Computed values

r2SCAN+rVV10 shifted to the HSE06 gap gives C28H22N8O6 in No. 2 an onset of direct absorption at 1 per μm of 4.01 eV, a calculated onset above band gap of 0.02 eV, an onset of direct absorption at 10 per μm of 4.24 eV, a direct absorption at 589 nm of 0.00 per μm and an efficiency of an ideal solar cell 0.5 μm thick by direct absorption of 0.0 %.
r2SCAN predicts that K4V2O7 in No. 12 has a gap slope with pressure of 4.8 meV/GPa, a calculated gap slope with log volume of -0.17 eV, a calculated least direct gap slope with log volume of -0.26 eV and a hydrostatic bulk modulus of 36.0 GPa.
MS-PBEl gives ordered Zr0.5Ti0.5Pd in No. 123 ((001) in-plane biaxial strain of -1%) a calculated band gap of 0.00 eV.
r2SCAN+rVV10 gives GeSe4 in No. 81 a formation energy of -0.09 eV per atom.
MS0 predicts that As2Se3 in C2/m (remark: doubtful: it includes the strain energy of another functional's geometry) has a formation energy of -0.09 eV per atom. In experiments on As2Se3 (rhomb), the formation enthalpy is -102.5 kJ/mol (298 K).
r2SCAN+rVV10 gives WMo2Te2Se4 in No. 156 a density of 7.63 g/cm³.
r2SCAN predicts that La3ZnSn3 in No. 12 has a states at Fermi level with spin-orbit coupling of 0.61 per eV per atom.
r2SCAN gives VFeAl in No. 107 an interband ε2 (0.5 eV) of 26, an interband ε2 (0.75 eV) of 40, an interband ε2 (1 eV) of 38, an interband ε2 (1.25 eV) of 17, an interband ε2 (1.5 eV) of 24 and an interband ε2 (2 eV) of 21.
r2SCAN+rVV10 gives Sn3S4 in C2/m (at 300 K) a cubic forces at classical thermal displacements percent of harmonic of 20, a four phonon percent of heat carrying phonons scattering of 18 and a tunnelling percent of conductivity of 14.
PBEsol predicts that LiYSe2 in No. 164 has a static dielectric constant of 19.3.
r2SCAN gives YMg5Pd2 in No. 71 a shear modulus of 23.4 GPa, a Young's modulus of 62.2 GPa, a Poisson ratio of 0.33, a density of 4.17 g/cm³, a hydrostatic bulk modulus of 61.3 GPa and a universal anisotropy index of 1.9.
r2SCAN predicts that amorphous Co82Zr18 (remark: a learned potential made the glass; this method failed its lab check) has a vibrational thermal conductivity at 300 K of 0.83 W/(m K).
r2SCAN gives Ti5Ta2Rh in No. 42 a states at Fermi level with spin-orbit coupling of 1.26 per eV per atom and a cohesive energy with spin-orbit coupling of 5.58 eV/atom.
r2SCAN+rVV10 predicts that CaIn2As2 in No. 194 has a quadrupole coupling size (In) of 193 MHz, a highest NQR line (In) of 32.2 MHz, a field gradient Vzz (As) of -4.99 ×10²¹ V/m², a field gradient's asymmetry (As) of 0.00, a quadrupole coupling size (As) of 37.5 MHz and a highest NQR line (As) of 18.8 MHz.
r2SCAN gives Mg2Ag2Au3 in No. 12 a resistivity times mean free path along worst axis of 13.1 ×10⁻¹⁶ Ω m².
r2SCAN predicts that KIF6 in No. 148 has an electrons per atom (filled shells, K 3p) of 6.0, a band centre from the valence band top (filled shells, K 3p) of -10.95 eV, an electrons per atom (filled shells, I 5p) of 1.7, a band centre from the valence band top (filled shells, I 5p) of -6.75 eV, an electrons per atom (filled shells, F 2p) of 5.5 and a band centre from the valence band top (filled shells, F 2p) of -3.46 eV.